compound	symmetry	case	functional	remark	result
gamma-Ca$_{3}$(PO$_{4}$)$_{2}$	-	O-site N, site 18h at 0.16 0.84 0.57	r2SCAN with HSE06 band edges	further charges may be stable	transition level above valence band (+3/+1) 1.11 eV; transition level below conduction band (+3/+1) 6.37 eV; transition level above valence band (+1/0) 1.90 eV; transition level below conduction band (+1/0) 5.58 eV; transition level above valence band (0/-1) 2.60 eV; transition level below conduction band (0/-1) 4.88 eV
B1 Fe2 O5 Sc1	#55	-	r2SCAN+U	-	electron mass (along b) 2.3 m_e; electron mass (along c) 2.6 m_e; electron mass (along a) 3.2 m_e
C$_{20}$H$_{10}$N$_{2}$	#2	at 4 GPa	rVV10	doubtful: the cell isn't fully relaxed	hole mass (harmonic mean over directions) 2.363 m_e
cadmium mercury zinc selenide CdHg$_{2}$Zn$_{3}$Se$_{6}$	#25	-	r2SCAN	-	lattice constant a 4.155 Å; lattice constant b 4.158 Å; lattice constant c 17.95 Å
CsRbPbCl4	I4mm	-	r2SCAN+rVV10 shifted to the HSE06 gap	-	refractive index at long wavelengths 1.77; electronic permittivity 3.14; refractive index at 589 nm 1.83; birefringence at long wavelengths 0.039; birefringence at 589 nm 0.068; Abbe number 15
ZnSeO3	Pnma	-	derived from HSE06, and from the study of self-trapping (r2SCAN, with the carrier's self-interaction removed), with any spin-orbit correction	-	computed band gap, with any spin-orbit shift, less the depth of the self-trapped hole's level 3.76 eV
lanthanum copper rhodium oxide La$_{2}$CuRhO$_{6}$	#148	at 300 K	r2SCAN	-	lattice thermal conductivity within one 100 nm grain (a) 1.6 W/(m K); lattice thermal conductivity within one 100 nm grain (b) 1.6 W/(m K); lattice thermal conductivity within one 100 nm grain (c) 1.4 W/(m K)
Eu4As2O	I4/mmm	-	r2SCAN+rVV10	-	percent change of axes for 1 percent of volume (a) 0.32; percent change of axes for 1 percent of volume (c) 0.36